DFT results

1. Li2PtIn (F-43m): DFT (LDA) cell volume (16 atoms) 241.1 Å³
2. RaInO<sub>6</sub>I (P312): DFT (PBEsol) volume of the conventional unit cell 149.9 Å³, number of formula units Z 1
3. Nb5Tl2Te2 (I4/mmm): r2SCAN+rVV10 unit cell volume 408.2 Å³, number of formula units Z 2
4. TiRuIrSn (Imm2): r2SCAN+D3(BJ)-ATM volume of the conventional unit cell (Z = 2) 123.7 Å³